When silver uranium bromide (AgUBr$_6$) in C2 is calculated with r2SCAN+rVV10, the electron effective mass at 8° from [101] is 11 m₀, the electron effective mass along b is 12 m₀ and the electron effective mass at 7° from [10$\bar{1}$] is 23 m₀.
When BaV2Cl6 in P-31m is calculated with r2SCAN+U+rVV10, the electron eff. mass (ab plane) is 3.7 m₀ and the effective mass of electrons along the crystallographic c axis is 2.1 m₀.
When francium nickel chloride (FrNiCl$_3$) in P6$_3$/mmc is calculated with r2SCAN+U+rVV10, the electron eff. mass (ab plane) is 12 m₀ and the effective mass of electrons along the crystallographic c axis is 19 m₀.
When CoNb2(P2O7)3 in P21/c is calculated with r2SCAN+U, the electron effective mass along b is 3.7 m₀, the electron effective mass m$_e$* at 15° from the (001) normal is 9.4 m₀ and the m$_e$* (15° from [100]) is 34 m₀.
We ran r²SCAN on InK$_3$Si$_2$O$_7$ in P6$_3$/mmc and found that its electron eff. mass (ab plane) is 0.49 m₀ and its effective mass of electrons along the crystallographic c axis is 0.43 m₀.
When cesium calcium fluoride (Cs$_3$CaF$_7$) in Cm is calculated with r²SCAN, the electron effective mass m$_e$* at 4° from the (001) normal is 7.9 m₀.
We ran r2SCAN+U on BaSrFe4O8 in P-31m and found that its electron eff. mass (ab plane) is 21 m₀ and its effective mass of electrons along the crystallographic c axis is 37 m₀.
We ran r²SCAN on InPbIO$_6$ in P312 and found that its electron eff. mass (ab plane) is 0.55 m₀ and its effective mass of electrons along the crystallographic c axis is 0.53 m₀.
We ran r²SCAN on radium beryllium phosphide (RaBe$_2$P$_2$) in I4/mmm and found that its electron eff. mass (ab plane) is 0.37 m₀ and its effective mass of electrons along the crystallographic c axis is 1.5 m₀.
We ran r2SCAN+U on VKOF$_3$ in Pnma and found that its electron effective mass along b is 5.2 m₀.
When magnesium beryllium fluoride (MgBe$_2$F$_6$) in C2/c is calculated with r²SCAN, the electron effective mass m$_e$* at 4° from the (001) normal is 0.61 m₀, the m$_e$* (4° from [100]) is 0.62 m₀ and the electron effective mass along b is 0.64 m₀.
We ran r2SCAN+rVV10 on BiInTe3 in P21/m and found that its electron eff. mass (4° off the (100) normal) is 0.13 m₀, its electron effective mass along b is 0.26 m₀ and its m$_e$* at 4° from c is 1.8 m₀.
We ran r2SCAN+rVV10 on epsilon-gallium(II) telluride and found that its electron eff. mass (ab plane) is 0.27 m₀ and its effective mass of electrons along the crystallographic c axis is 1.4 m₀.
We ran r2SCAN+U on actinium uranium hafnium oxide (AcUHfO₆) in P-31c, trigonal and found that its electron eff. mass (ab plane) is 4.7 m₀ and its effective mass of electrons along the crystallographic c axis is 42 m₀.
When sodium lithium strontium bromide (Na$_2$LiSrBr$_5$) in Cmc2$_1$ is calculated with r2SCAN+rVV10, the effective mass of electrons along the crystallographic c axis is 0.37 m₀, the electron effective mass along [100] is 0.38 m₀ and the electron effective mass along b is 0.38 m₀.
When aluminum telluride (Al$_7$Te$_{10}$) in R32 is calculated with r2SCAN+rVV10, the electron eff. mass (ab plane) is 2.3 m₀ and the effective mass of electrons along the crystallographic c axis is 0.44 m₀.
When strontium bismuth indium telluride (Sr$_2$BiInTe$_5$) in Cmc2$_1$ is calculated with r2SCAN+rVV10, the electron effective mass along [100] is 0.14 m₀, the effective mass of electrons along the crystallographic c axis is 0.24 m₀ and the electron effective mass along b is 0.53 m₀.
When CoZnRbCs$_5$O$_5$ in Cm is calculated with r2SCAN+U+rVV10, the electron effective mass at 7° from [101] is 0.43 m₀, the electron effective mass along b is 0.45 m₀ and the electron effective mass at 4° from [10$\bar{1}$] is 0.59 m₀.
When TaSn$_6$OF$_{15}$ in Cc is calculated with r²SCAN, the electron effective mass along b is 41 m₀.
We ran r²SCAN on silver rhodium fluoride (Ag$_3$RhF$_6$) in P2$_1$/c and found that its electron effective mass along b is 0.50 m₀, its electron eff. mass (4° off the (100) normal) is 0.52 m₀ and its m$_e$* at 4° from c is 0.58 m₀.
When calcium platinum vanadium oxide (CaPtV$_2$O$_8$) in P$\bar{3}$m1 is calculated with r²SCAN, the electron eff. mass (ab plane) is 1.8 m₀ and the effective mass of electrons along the crystallographic c axis is 38 m₀.
When barium iron tin oxide (Ba$_3$Fe$_{10}$SnO$_{20}$) in C2/m is calculated with r2SCAN+U, the m$_e$* at 2° from c is 15 m₀.
When C$_2$H$_4$O in P2$_1$/c is calculated with r2SCAN+rVV10, the electron eff. mass (10° off the (100) normal) is 0.62 m₀, the m$_e$* at 10° from c is 1.0 m₀ and the electron effective mass along b is 1.1 m₀.
We ran r2SCAN+rVV10 on C$_6$H$_2$Cl$_4$ in P2$_1$/c and found that its electron effective mass at 27° from [10$\bar{1}$] is 2.3 m₀, its electron effective mass along b is 3.3 m₀ and its electron effective mass at 21° from [101] is 4.3 m₀.